DFT results

| crystal | space group | functional | remark | result |
|---|---|---|---|---|
| ScZr₅N₄ | C2/m | r2SCAN | - | conventional cell volume (20 atoms) 289.8 Å³ |
| PbTb5Te4 | I4/m | r2SCAN+rVV10 | - | conventional cell volume 587.0 Å³; number of formula units Z 2 |
| W₂Mo₂S₅Se₃ | P3m1 | PET-MAD-S 1.6+D3(BJ) (machine-learned potential) | - | conventional cell volume (12 atoms) 226.3 Å³; volume per atom 18.86 Å³ |
| Fe₂AlGe | Fm-3m | r2SCAN | - | conventional cell volume (16 atoms) 187.4 Å³ |
| B₅PN₂Sb₂ | Imm2 | PBEsol | - | conventional cell volume (20 atoms) 226.6 Å³ |
| Ga2TeSe | P3m1 | vdW-DF | - | conventional cell volume 255.1 Å³; number of atoms in the cell 8 |
| M'-LuTaO4 | P2/c | MACE-MPA-0 (machine-learned potential) | doubtful: it relaxed to a cell whose proportions differ from the given one's by over 8% | conventional cell volume 151.5 Å³; number of atoms in the cell 12 |
| VCo₃ | P6₃/mmc | PBEsol | - | conventional cell volume 249.8 Å³; number of formula units Z 6 |